Calculated properties

| crystal | space group | case | functional | remark | result |
|---|---|---|---|---|---|
| Y4Ge2N | I4/mmm | - | r2SCAN | - | average volume per atom 22.8 Å³ per atom |
| InAgGeS4 | I-4 | (100) surface | r2SCAN+rVV10 | - | surface energy σ 0.93 J/m² |
| C12H14N4 | P-1 | - | r2SCAN+rVV10 | - | hole effective mass along a 1.6 m₀; hole effective mass at 3° from the c axis 3.4 m₀; hole mass mh along the reciprocal axis b* 37 m₀ |
| HgSnSeTe | Pmc2_1 | - | optB86b-vdW | - | heat of formation -0.19 eV per atom |
| Ga5Cu3Ca2 | Ibam | - | r2SCAN | - | ρ × λ (worst axis) 14.9 ×10⁻¹⁶ Ω m² |
| ScAs3S6 | P2_1/c | - | r2SCAN+rVV10 | - | theoretical density 3.29 g cm⁻³; formation energy with respect to competing phases 16 meV per atom; E_coh per atom 3.85 eV per atom |
| TiZr3Ba4O12 | I4mm | p-type carriers | HSE06 + spin-orbit coupling | - | Seebeck coefficient S at T = 900 K and doping concentration 1e+18 cm⁻³ 836 uV/K; Seebeck coefficient S at T = 900 K and doping concentration 1e+19 cm⁻³ 638 uV/K; Seebeck coefficient S at T = 900 K and doping concentration 1e+20 cm⁻³ 440 uV/K; Seebeck coefficient S at T = 900 K and doping concentration 1e+21 cm⁻³ 242 uV/K |
| AuIrNi2 | P4/mmm | - | r2SCAN | - | heat of formation 0.08 eV per atom |
| MnYRbSe3 | Cmcm | - | r2SCAN+rVV10 shifted to the HSE06 gap | - | long-wavelength index of refraction 2.27; high-frequency relative permittivity 5.15; real part of the complex refractive index at 589 nm 2.41; birefringence Δn at long wavelengths 0.181; birefringence Δn at 589 nm 0.258; Abbe number 11 |
| Mg3ScS4 | Cmmm | - | r2SCAN | - | elastic tensor component C44 43.3 GPa; elastic tensor component C55 62.8 GPa; elastic tensor component C66 43.6 GPa |
| BiSb | R3m | - | r2SCAN+rVV10 | - | main component Vzz of the EFG tensor at Bi -5.17 ×10²¹ V/m²; bismuth electric field gradient (EFG) asymmetry parameter 0.00; unsigned quadrupole coupling constant (QCC) of Bi 52.8 MHz; position of the highest-frequency peak in the bismuth NQR spectrum 8.80 MHz; main component Vzz of the EFG tensor at Sb -5.91 ×10²¹ V/m²; antimony electric field gradient (EFG) asymmetry parameter 0.00 |
| LaMgAg2In2 | P-3m1 | - | PBEsol | - | density of states within about 0.2 eV of the Fermi energy 0.603 states/eV per atom; arithmetic mean of the Voigt and Reuss shear moduli 20.75 GPa; aggregate Young's modulus Y (VRH) 56.25 GPa; C11 114.0 GPa; C12 56.01 GPa; C13 55.25 GPa |
| Cu3Ru4O12 | Im-3 | - | r2SCAN+U | - | largest atomic magnetic moment 1.22 μ_B; μ_0M_s 0.41 T; abs(P(EF)) 100 % |
| ordered Hg0.5Zn0.5O | C2/c | - | r2SCAN | - | heat of formation -0.96 eV per atom |
| Sr3WO6 | P21/c | O vacancy, site 4e at 0.39 0.05 0.28 | r2SCAN with HSE06 band edges | further charges may be stable; From another starting structure this defect rearranged the whole cell, so a lower form exists, its energies are upper limits, and its levels may be wrong | full width at half maximum of the emission band at 300 K for hole capture at charge +1 0.70 eV |
| OsAlO4 | P-1 | - | HSE06 | - | calculated electronic band gap 1.76 eV |
| ordered CdTe0.25Se0.75 | P-43m | - | r2SCAN | signs depend on the cell's orientation | SHG coefficient d14 -41.5 pm/V |
| AlInCu2Se3S | P1 | (010) surface, top layer Cu, then Se, from the bulk band edges | HSE06 | - | surface ionization energy 5.82 eV |
| CoMn | Pm-3m | - | r2SCAN | - | μ_Mn 3.02 μ_B; μ_Co 1.15 μ_B |
| VS3 | P21/m | - | r2SCAN+rVV10 | - | me* 1.10 m₀ |
| alpha-BaTiP2O8 | - | - | r2SCAN | - | average volume per atom 13.9 Å³ per atom |
| CuTiMg14 | P-6m2 | - | r2SCAN | - | electron population outside the atomic regions per formula unit 0.30 |
| CdN4H8Cl2 | C2/m | - | DD-r2SCANH | - | calculated Eg^dir 7.805 eV; optical transition energy (median) 13.75 eV |
| K2HgGeCl6 | R3 | - | r2SCAN+rVV10 | - | E above hull 66 meV per atom; E_coh per atom 2.90 eV per atom; theoretical density 3.44 g cm⁻³; formation energy E_f calculated with spin–orbit coupling (SOC) -1.445 eV per atom |